{"compound": "SrV4Au3O12", "space_group": "P-1", "method": "PBE+U", "unit cell volume (20 atoms) [Å³]": 227.6}
{"compound": "NbWSe4", "space_group": "Cm", "method": "PBE+D3(BJ)", "unit cell volume (12 atoms) [Å³]": 242.0, "volume per atom [Å³]": 20.17}